DFT results

Q: What does DFT (PBEsol) give for SnPb₃Te₄ (tin lead telluride) in Pm-3m, #221?
A: The heat capacity at constant pressure at 300 K is 206.56 J/(mol K) and the entropy at 298.15 K is 430.96 J/(mol K).

Q: What does DFT (PBEsol) give for strontium (Sr) in Fm-3m, #225 (remark: doubtful: the result may have an error that comes from the set-up or the analysis)?
A: The heat capacity at constant pressure at 300 K is 25.21 J/(mol K) and the entropy at 298.15 K is 52.89 J/(mol K).
As measured, Sr (Fm-3m) has a heat capacity of 25.1 J/(mol K) (fcc) and a standard entropy of 12.5 cal/(mol K) (fcc).

Q: What does PET-OMAD-S (machine-learned potential) give for zinc-blende SnGe?
A: The heat capacity at constant pressure at 300 K is 47.70 J/(mol K) and the entropy at 298.15 K is 79.34 J/(mol K).

Task: estimate the DFT (PBEsol) result for KInSe₂ (potassium indium selenide) in I4/mcm, #140.
Answer: heat capacity at constant pressure at 300 K 99.64 J/(mol K), entropy at 298.15 K 170.08 J/(mol K) and long-wavelength refractive index (mean over directions) 2.478